Calculations on the In_Bi defect in Bi₃InSn₂Se₈ (bismuth indium tin selenide) (space group C2/m, monoclinic) (Wyckoff 2a (0, 0, 0), at the chemical potential limit that most favors the defect) with r²SCAN+rVV10 with HSE06 band edges (remark: further charges may be stable) yield a formation energy in the 0 charge state with the Fermi level at the valence band maximum of 0.07 eV, a formation energy in the -1 charge state with the Fermi level at the valence band maximum of 1.14 eV and a formation energy in the -2 charge state with the Fermi level at the valence band maximum of 2.21 eV.
Calculations on O vacancy in β-MgMoO4 (space group C2/m) (site 8j at 0.14 0.36 0.61, in the growth that favours it most) with r²SCAN with HSE06 band edges yield a formation energy in the +2 charge state with the Fermi level at the valence band maximum of -4.01 eV, a formation energy in the +1 charge state with the Fermi level at the valence band maximum of -1.20 eV and a formation energy in the 0 charge state with the Fermi level at the valence band maximum of 2.27 eV.